compound  symmetry  functional  result
cubic cesium tin iodide  -  DFT-r2SCAN  unit-cell volume (Z = 1) 243.3 Å³; volume per atom 48.66 Å³
LaScNiS3  No. 11  DFT-PBEsol  unit-cell volume (Z = 2) 228.0 Å³; volume per atom 19.00 Å³
Zr7TaO16  No. 1  DFT-r2SCAN  unit cell volume (Z = 1) 270.7 Å³
Cr5Si3B  No. 193  DFT-PBE  volume of the unit cell (18 atoms) 200.2 Å³
double perovskite Sr2LaBiO6  -  DFT-PBE  cell volume V 325.8 Å³; number of atoms in the cell 20
thorium  No. 225  DFT-r2SCAN  conventional cell volume (4 atoms) 128.0 Å³
Mg3Zn9Al2  Immm  DFT-r2SCAN  volume of the unit cell 462.0 Å³; number of formula units Z 2; volume per atom 16.50 Å³
Mo3Ni3C  Fd-3m  DFT-r2SCAN  cell volume V (112 atoms) 1327 Å³; volume per atom 11.85 Å³
NiMn2N2  No. 139  DFT-r2SCAN  cell volume 97.20 Å³; number of formula units Z 2
Ga2AlAs3  No. 20  PBE+D3(BJ)  cell volume V (Z = 4) 552.4 Å³
orthorhombic barium bromide  -  LAK  volume of the conventional unit cell 424.4 Å³; number of formula units Z 4; volume per atom 35.37 Å³
BiIn3Te6  P21/m  r2SCAN+D3(BJ)  unit-cell volume 659.8 Å³; number of formula units Z 2
Li2SiTeO6  No. 146  PET-OMat-S (machine-learned potential)  unit cell volume (hexagonal axes) 307.4 Å³; number of formula units Z 3
Zr3CdAl  No. 65  DFT-r2SCAN  volume of the unit cell 418.6 Å³; number of atoms in the cell 20; volume per atom 20.93 Å³
ScAgCuSn  No. 216  r2SCAN+rVV10  unit cell volume (Z = 4) 281.8 Å³; volume per atom 17.61 Å³
Cs2K7  No. 166  DFT-r2SCAN  volume of the conventional unit cell (hexagonal axes) 4927 Å³; number of formula units Z 6
La3ZnO  No. 221  DFT-PBEsol  volume of the unit cell (5 atoms) 121.2 Å³
GaZrCN  No. 160  DFT-PBEsol  unit cell volume (hexagonal axes) 145.4 Å³; number of atoms in the cell 12
NaYbO2  R-3m  MACE-MPA-0 (machine-learned potential)  unit cell volume (hexagonal axes, 12 atoms) 173.5 Å³
PbHgS2  Pmc21  DFT-r2SCAN  unit cell volume (Z = 2) 239.2 Å³; volume per atom 29.90 Å³
NaRhS2  No. 164  PET-OMat-S (machine-learned potential)  cell volume (4 atoms) 72.81 Å³
In2SeS  P3m1  HSE06+D3  unit cell volume 227.7 Å³; number of formula units Z 2; volume per atom 28.46 Å³
AlPuO2(OH)4·2H2O  C2  r2SCAN+rVV10  conventional cell volume (Z = 2) 279.4 Å³; volume per atom 7.760 Å³
Co2TaSi2  No. 139  SG4  unit cell volume 124.0 Å³; number of atoms in the cell 10
Nb2WB6  R-3m  DFT-PBEsol  unit-cell volume (hexagonal axes) 241.7 Å³; number of atoms in the cell 27
YScSb  No. 129  DFT-r2SCAN  cell volume V 153.8 Å³; number of atoms in the cell 6; volume per atom 25.63 Å³
NdTlS2  No. 166  DFT-PBEsol  unit cell volume (hexagonal axes) 318.7 Å³; number of atoms in the cell 12
ScBN2  P4/mmm  DFT-PBEsol  volume of the conventional unit cell 36.46 Å³; number of formula units Z 1; volume per atom 9.114 Å³
Cd(NH3)2I2  Imma  r2SCAN+rVV10  unit-cell volume (44 atoms) 694.3 Å³
rubidium hexafluoroarsenate  No. 148  PET-OMat-S+D3(BJ) (machine-learned potential)  conventional cell volume (hexagonal axes) 393.9 Å³; number of atoms in the cell 24
BaSrCa2Te8  No. 89  DFT-HSE06  volume of the conventional unit cell 409.0 Å³; number of atoms in the cell 12
MgGe4Se5  No. 160  r2SCAN+rVV10  volume of the conventional unit cell (hexagonal axes) 653.4 Å³; number of atoms in the cell 30